Calculated properties

When a substitutional calcium impurity at the sodium site in beta-sodium borohydride (space group P4_2/nmc, No. 137) is calculated with HSE06, the (+1/0) thermodynamic transition level above the valence band edge is 6.59 eV, the (+1/0) thermodynamic transition level below the conduction band edge is 1.03 eV, the (0/-1) thermodynamic transition level above the valence band edge is 7.32 eV and the (0/-1) thermodynamic transition level below the conduction band edge is 0.30 eV.
We ran r2SCAN+rVV10 with HSE06 band edges on Ac vacancy in Rb3Ac2BiS6 (space group C2/m) (remark: further charges may be stable) and found that its (+3/+1) thermodynamic transition level above the valence band edge is 0.83 eV, its (+3/+1) thermodynamic transition level below the conduction band edge is 2.93 eV, its (+1/-3) thermodynamic transition level above the valence band edge is 1.28 eV and its (+1/-3) thermodynamic transition level below the conduction band edge is 2.48 eV.
We ran r2SCAN with HSE06 band edges on an oxygen vacancy defect in bismuth oxysulfide (space group I4/mmm, No. 139) (remark: further charges may be stable; By its imaginary polar vibration the perfect crystal would distort at 0 K, and these numbers are for the undistorted form) and found that its (+2/0) thermodynamic transition level above the valence band edge is 1.52 eV and its (+2/0) thermodynamic transition level below the conduction band edge is 0.04 eV.
We ran r2SCAN+rVV10 with HSE06 band edges on a substitutional chlorine impurity at the oxygen site in OTeZr (space group P4/nmm, No. 129) (remark: further charges may be stable) and found that its (+1/0) thermodynamic transition level above the valence band edge is 1.25 eV and its (+1/0) thermodynamic transition level below the conduction band edge is 0.04 eV.
We ran HSE06 on an actinium vacancy defect in actinium chloride (space group P6_3/m, No. 176) and found that its (+3/+1) thermodynamic transition level above the valence band edge is 0.52 eV, its (+3/+1) thermodynamic transition level below the conduction band edge is 5.85 eV, its (+1/-1) thermodynamic transition level above the valence band edge is 1.38 eV, its (+1/-1) thermodynamic transition level below the conduction band edge is 4.99 eV, its (-1/-3) thermodynamic transition level above the valence band edge is 2.01 eV and its (-1/-3) thermodynamic transition level below the conduction band edge is 4.36 eV.
We ran r2SCAN with HSE06 band edges on a substitutional carbon impurity at the phosphorus site in As3Be2PSi2 (space group C2, No. 5) and found that its (0/-1) thermodynamic transition level above the valence band edge is 0.05 eV and its (0/-1) thermodynamic transition level below the conduction band edge is 1.56 eV.
We ran HSE06 on a silver vacancy defect in Ag3As2K3 (space group R-3m, No. 166) (remark: further charges may be stable) and found that its (+1/-1) thermodynamic transition level above the valence band edge is 0.73 eV and its (+1/-1) thermodynamic transition level below the conduction band edge is 0.91 eV.
We ran HSE06 on a strontium interstitial in MgSb2Sr2 (space group Cmc2_1, No. 36) and found that its (+2/+1) thermodynamic transition level above the valence band edge is 1.28 eV, its (+2/+1) thermodynamic transition level below the conduction band edge is 0.08 eV, its (+1/0) thermodynamic transition level above the valence band edge is 1.34 eV and its (+1/0) thermodynamic transition level below the conduction band edge is 0.02 eV.
We ran DD-RSH-CAM on a barium vacancy defect in BaO2Se2SrZn2 (space group P3m1, No. 156) (remark: further charges may be stable) and found that its (+4/-2) thermodynamic transition level above the valence band edge is 1.73 eV and its (+4/-2) thermodynamic transition level below the conduction band edge is 2.28 eV.
When interstitial As in Ga4Sb3As (space group P-43m) is calculated with HSE06 (remark: further charges may be stable), the (+1/-1) thermodynamic transition level above the valence band edge is 0.37 eV and the (+1/-1) thermodynamic transition level below the conduction band edge is 0.10 eV.
When an oxygen vacancy defect in Ca3O12Te2Zn3 (space group Ia-3d, No. 230) is calculated with HSE06 (remark: further charges may be stable), the (+2/+1) thermodynamic transition level above the valence band edge is 2.08 eV, the (+2/+1) thermodynamic transition level below the conduction band edge is 2.15 eV, the (+1/0) thermodynamic transition level above the valence band edge is 2.22 eV and the (+1/0) thermodynamic transition level below the conduction band edge is 2.01 eV.
When interstitial Zn in brannerite-type ZnV2O6 (space group C2/m) is calculated with r2SCAN with HSE06 band edges (remark: further charges may be stable), the (+2/+1) thermodynamic transition level above the valence band edge is 2.51 eV and the (+2/+1) thermodynamic transition level below the conduction band edge is 1.30 eV.
We ran r²SCAN on a substitutional phosphorus impurity at the silicon site in amorphous O66.67Zr16.67Si16.67 (mean of the individual site values) (remark: the same calculation in HSE06 failed its lab check; a learned potential made the glass) and found that its (+1/0) thermodynamic transition level above the valence band edge is 3.90 eV, its (0/-1) thermodynamic transition level above the valence band edge is 2.80 eV and its (+1/-1) thermodynamic transition level above the valence band edge is 3.35 eV.
When an indium vacancy defect in CuInMg2S4 (space group I-42m, No. 121) is calculated with r2SCAN with HSE06 band edges (remark: further charges may be stable), the (+2/+1) thermodynamic transition level above the valence band edge is 0.36 eV and the (+2/+1) thermodynamic transition level below the conduction band edge is 2.05 eV.
When a substitutional fluorine impurity at the sulfur site in BiGaIr2S6 (space group P2_1/m, No. 11) (crystallographic site 2e, x/a = 0.05, y/b = 0.25, z/c = 0.8) is calculated with r2SCAN with HSE06 band edges, the (+1/-1) thermodynamic transition level above the valence band edge is 0.88 eV and the (+1/-1) thermodynamic transition level below the conduction band edge is 0.76 eV.
When Al on Mg's site in Li2MgBr4 (space group Cmmm) is calculated with HSE06, the (+1/-1) thermodynamic transition level above the valence band edge is 4.17 eV and the (+1/-1) thermodynamic transition level below the conduction band edge is 1.63 eV.
When Si vacancy in BeAl2SiN4 (space group I-42m) is calculated with r2SCAN with HSE06 band edges, the (-3/-4) thermodynamic transition level above the valence band edge is 4.57 eV and the (-3/-4) thermodynamic transition level below the conduction band edge is 0.12 eV.
When interstitial arsenic in bixbyite indium oxide is calculated with HSE06, the (+5/+3) thermodynamic transition level above the valence band edge is 0.81 eV, the (+5/+3) thermodynamic transition level below the conduction band edge is 1.78 eV, the (+3/+2) thermodynamic transition level above the valence band edge is 2.37 eV, the (+3/+2) thermodynamic transition level below the conduction band edge is 0.23 eV, the (+2/+1) thermodynamic transition level above the valence band edge is 2.50 eV and the (+2/+1) thermodynamic transition level below the conduction band edge is 0.10 eV.
When a substitutional lanthanum impurity at the aluminum site in Al7BN8 (space group Cm, No. 8) (4b (0.34, 0.24, 0.17)) is calculated with HSE06, the (-1/-2) thermodynamic transition level above the valence band edge is 4.79 eV and the (-1/-2) thermodynamic transition level below the conduction band edge is 0.27 eV.
We ran HSE06 on a substitutional chlorine impurity at the oxygen site in CdHgO2 (space group C2/m, No. 12) (remark: The perfect crystal gains by a distortion that a defect or a carrier set off in another calculation, so it is probably unstable at 0 K, and these numbers are for the undistorted form) and found that its (+1/0) thermodynamic transition level above the valence band edge is 1.91 eV and its (+1/0) thermodynamic transition level below the conduction band edge is 0.07 eV.
We ran r2SCAN with HSE06 band edges on Mn on Sc's site in SrSc2(SeO3)4 (space group P-1) (site 1e at 0.5 0.5 0) (remark: further charges may be stable) and found that its (+1/0) thermodynamic transition level above the valence band edge is 1.80 eV, its (+1/0) thermodynamic transition level below the conduction band edge is 3.83 eV, its (0/-1) thermodynamic transition level above the valence band edge is 2.83 eV and its (0/-1) thermodynamic transition level below the conduction band edge is 2.79 eV.
We ran HSE06 on a substitutional nitrogen impurity at the tellurium site in Al2SiTe (space group I-42d, No. 122) and found that its (0/-1) thermodynamic transition level above the valence band edge is 0.04 eV and its (0/-1) thermodynamic transition level below the conduction band edge is 1.54 eV.
When a nitrogen vacancy defect in InMg2N4P (space group Pmn2_1, No. 31) (4b (0.21, 0.82, 0.1)) is calculated with HSE06, the (0/-1) thermodynamic transition level above the valence band edge is 2.93 eV and the (0/-1) thermodynamic transition level below the conduction band edge is 0.28 eV.
We ran PBE0 on a substitutional magnesium impurity at the hafnium site adjacent to a substitutional yttrium impurity at the zirconium site in HZO (space group Pc, No. 7) (compositionally ordered alloy) and found that its (-1/-3) thermodynamic transition level above the valence band edge is 1.73 eV.